Within HSE, cubic AlAs(100) grown on cubic CuBr(100), lattice match 2 (remark: not checked against measurements) is found to have a valence band lineup (AlAs measured from CuBr) of -0.40 eV and a conduction band lineup (AlAs measured from CuBr) of -0.60 eV.
cubic SrF₂(110) grown on tetragonal SnO₂(100) was studied in r²SCAN+rVV10 with HSE06 band edges, where its valence band lineup (SrF₂ measured from SnO₂) equals -1.77 eV and its conduction band lineup (SrF₂ measured from SnO₂) equals 4.45 eV.
P63/mmc MoTe2(0001) on C2/m As2Te3(001), fit 2 was studied in r²SCAN+rVV10 with HSE06 band edges, where its valence band lineup (MoTe₂ measured from As₂Te₃) equals -0.345 eV and its conduction band lineup (MoTe₂ measured from As₂Te₃) equals 0.199 eV.
Within r²SCAN+rVV10 with HSE06 band edges, tetragonal ZnSb₂O₆(101) grown on orthorhombic Sr₂Si(100) is found to have a valence band lineup (ZnSb₂O₆ measured from Sr₂Si) of -2.97 eV and a conduction band lineup (ZnSb₂O₆ measured from Sr₂Si) of -0.95 eV.
Within r²SCAN+rVV10 with HSE06 band edges, cubic BaSe(100) grown on cubic RbBr(100) is found to have a valence band lineup (BaSe measured from RbBr) of 1.86 eV and a conduction band lineup (BaSe measured from RbBr) of -0.833 eV.
Within r²SCAN+rVV10 with HSE06 band edges, hexagonal BaAgP(101̄0) grown on cubic CdTe(100) is found to have a valence band lineup (BaAgP measured from CdTe) of 1.15 eV and a conduction band lineup (BaAgP measured from CdTe) of 0.60 eV.
cubic SrF₂(110) grown on cubic AlAs(110) was studied in r²SCAN+rVV10 with HSE06 band edges, where its valence band lineup (SrF₂ measured from AlAs) equals -6.16 eV and its conduction band lineup (SrF₂ measured from AlAs) equals 0.927 eV.
Within r²SCAN+rVV10 with HSE06 band edges, cubic MgRh₂O₄(111) grown on orthorhombic ZnSiN₂(100) is found to have a valence band lineup (MgRh₂O₄ measured from ZnSiN₂) of 0.40 eV and a conduction band lineup (MgRh₂O₄ measured from ZnSiN₂) of -1.36 eV.
Within r²SCAN+rVV10 with HSE06 band edges, F-43m InSb(110) on Pm-3m SrTiO3(110) is found to have a valence band lineup (InSb measured from SrTiO₃) of 2.43 eV and a conduction band lineup (InSb measured from SrTiO₃) of -0.816 eV.
F-43m GaSb(110) on Fm-3m HfO2(110), fit 2 was studied in r²SCAN+rVV10 with HSE06 band edges, where its valence band lineup (GaSb measured from HfO₂) equals 3.33 eV and its conduction band lineup (GaSb measured from HfO₂) equals -1.49 eV.
Within r²SCAN+rVV10 with HSE06 band edges, cubic AlSb(110) grown on monoclinic Bi₂In₄S₉(001) is found to have a valence band lineup (AlSb measured from Bi₂In₄S₉) of 0.891 eV.
Within r²SCAN+rVV10 with HSE06 band edges, 6H SiC(101̄0) grown on orthorhombic PbZrO₃(011) is found to have a valence band lineup (SiC measured from PbZrO₃) of 1.64 eV and a conduction band lineup (SiC measured from PbZrO₃) of 1.02 eV.
Within r²SCAN+rVV10 with HSE06 band edges, orthorhombic SrGa₂Te₄(010) grown on tetragonal HfSiO₄(100) is found to have a valence band lineup (SrGa₂Te₄ measured from HfSiO₄) of 3.99 eV and a conduction band lineup (SrGa₂Te₄ measured from HfSiO₄) of -2.45 eV.
rhombohedral RbPrSe₂(0001) grown on monoclinic ZrMo₂O₈(201̄) was studied in r²SCAN+rVV10 with HSE06 band edges (remark: 4f levels left out), where its valence band lineup (RbPrSe₂ measured from ZrMo₂O₈) equals 3.91 eV and its conduction band lineup (RbPrSe₂ measured from ZrMo₂O₈) equals 2.09 eV.
tetragonal CuAlTe₂(110) grown on orthorhombic Mg₂PN₃(100) was studied in r²SCAN+rVV10 with HSE06 band edges, where its valence band lineup (CuAlTe₂ measured from Mg₂PN₃) equals 0.84 eV and its conduction band lineup (CuAlTe₂ measured from Mg₂PN₃) equals -2.20 eV.
tetragonal HfSiO₄(110) grown on cubic BaSnO₃(100) was studied in r²SCAN+rVV10 with HSE06 band edges, where its valence band lineup (HfSiO₄ measured from BaSnO₃) equals -1.04 eV and its conduction band lineup (HfSiO₄ measured from BaSnO₃) equals 3.67 eV.
monoclinic SrSiO₃(101̄) grown on orthorhombic Al₂TiO₅(011) was studied in r²SCAN+rVV10 with HSE06 band edges, where its valence band lineup (SrSiO₃ measured from Al₂TiO₅) equals -0.588 eV and its conduction band lineup (SrSiO₃ measured from Al₂TiO₅) equals 1.15 eV.
Within r²SCAN+rVV10 with HSE06 band edges, cubic BeSe(110) grown on cubic CdTe(110) is found to have a valence band lineup (BeSe measured from CdTe) of -0.78 eV and a conduction band lineup (BeSe measured from CdTe) of 1.27 eV.
tetragonal MgSiAs₂(101) grown on tetragonal ZnSnP₂(101), lattice match 2 was studied in HSE (remark: not checked against measurements), where its valence band lineup (MgSiAs₂ measured from ZnSnP₂) equals -0.10 eV and its conduction band lineup (MgSiAs₂ measured from ZnSnP₂) equals -0.07 eV.
Within r²SCAN+rVV10 with HSE06 band edges, hexagonal BaTiSi₃O₉(0001) grown on trigonal BaMg₂Sb₂(0001) is found to have a valence band lineup (BaTiSi₃O₉ measured from BaMg₂Sb₂) of -3.99 eV and a conduction band lineup (BaTiSi₃O₉ measured from BaMg₂Sb₂) of -0.0868 eV.
Within r²SCAN+rVV10 with HSE06 band edges, orthorhombic GeS(001) grown on cubic TlCl(100) is found to have a valence band lineup (GeS measured from TlCl) of 0.44 eV.
hexagonal MoTe₂(0001) grown on hexagonal CaTa₄O₁₁(112̄0) was studied in r²SCAN+rVV10 with HSE06 band edges, where its valence band lineup (MoTe₂ measured from CaTa₄O₁₁) equals 2.88 eV and its conduction band lineup (MoTe₂ measured from CaTa₄O₁₁) equals -0.87 eV.
cubic Mg₃NF₃(100) grown on tetragonal LaOF(001) was studied in r²SCAN+rVV10 with HSE06 band edges, where its valence band lineup (Mg₃NF₃ measured from LaOF) equals 0.419 eV and its conduction band lineup (Mg₃NF₃ measured from LaOF) equals -0.492 eV.
Within r²SCAN+rVV10 with HSE06 band edges, tetragonal Cu₂WS₄(001) grown on tetragonal WO₃(001) is found to have a valence band lineup (Cu₂WS₄ measured from WO₃) of 1.74 eV and a conduction band lineup (Cu₂WS₄ measured from WO₃) of 2.38 eV.
Within r²SCAN+rVV10 with HSE06 band edges, orthorhombic NaMgF₃(010) grown on tetragonal SrWO₄(001) is found to have a valence band lineup (NaMgF₃ measured from SrWO₄) of -1.38 eV and a conduction band lineup (NaMgF₃ measured from SrWO₄) of 2.28 eV.
Within r²SCAN+rVV10 with HSE06 band edges, cubic ErAuSn(110) grown on cubic Si(110) (remark: 4f levels left out) is found to have a valence band lineup (ErAuSn measured from Si) of 0.469 eV and a conduction band lineup (ErAuSn measured from Si) of -0.620 eV.
I-42d CuInSe2(101) on I-42d AgInS2(101) was studied in r²SCAN+rVV10 with dielectric-dependent hybrid r²SCAN band edges (remark: not checked against measurements), where its valence band lineup (CuInSe₂ measured from AgInS₂) equals 0.78 eV and its conduction band lineup (CuInSe₂ measured from AgInS₂) equals -0.20 eV.
F-43m AlP(110) on C2/c GdNbO4(010) was studied in r²SCAN+rVV10 with HSE06 band edges (remark: 4f levels left out), where its valence band lineup (AlP measured from GdNbO₄) equals 3.35 eV and its conduction band lineup (AlP measured from GdNbO₄) equals 0.43 eV.
Within r²SCAN+rVV10, cubic GaSb(110) grown on tetragonal CuAlTe₂(110), lattice match 4 (remark: this method missed its lab check) is found to have a valence band lineup (GaSb measured from CuAlTe₂) of 0.37 eV and a conduction band lineup (GaSb measured from CuAlTe₂) of -0.89 eV.
orthorhombic PdSe₂(001) grown on cubic MgAl₂O₄(100) was studied in r²SCAN+rVV10 with HSE06 band edges, where its valence band lineup (PdSe₂ measured from MgAl₂O₄) equals 3.59 eV.
Within r²SCAN+rVV10 with HSE06 band edges, rhombohedral ScCl₃(0001) grown on cubic CaF₂(111) is found to have a valence band lineup (ScCl₃ measured from CaF₂) of 0.55 eV and a conduction band lineup (ScCl₃ measured from CaF₂) of -3.79 eV.
Within r²SCAN+rVV10 with HSE06 band edges, I23 Bi12GeO20(110) on Ia-3 Dy2O3(110) (remark: 4f levels left out) is found to have a valence band lineup (Bi₁₂GeO₂₀ measured from Dy₂O₃) of 0.44 eV.